With GGA-PBEsol, we obtain for orthorhombic MoW2Si6 (C222) a volume of the conventional unit cell (Z = 2) of 239.4 Å³. Calculations on NaAuPbSe2 (P2/c) with r²SCAN yield a unit-cell volume of 276.5 Å³ and a number of formula units Z of 2. Calculations on Ta5N3 (Pca21) with r²SCAN yield a unit cell volume of 810.9 Å³ and a number of formula units Z of 8. With PET-OMAD-S (machine-learned potential), we obtain for orthorhombic Al3Ga5AsSb7 (Pmm2) a unit cell volume of 447.1 Å³ and a number of atoms in the cell of 16. With r²SCAN, we obtain for monoclinic Tc2P3 (C2/m) a volume of the unit cell of 286.8 Å³ and a number of formula units Z of 4. Calculations on rhombohedral InYTe2 (R-3m) with r2SCAN+rVV10 yield a unit cell volume (hexagonal axes, 12 atoms) of 399.0 Å³. Calculations on hexagonal Ni2Nb (P6/mmm) with MACE-MPA-0 (machine-learned potential) yield a unit-cell volume (3 atoms) of 39.63 Å³. Calculations on cubic SnMgF6 (Fm-3m) with DFT-LDA yield a volume of the unit cell (32 atoms) of 473.7 Å³ and a volume per atom of 14.80 Å³.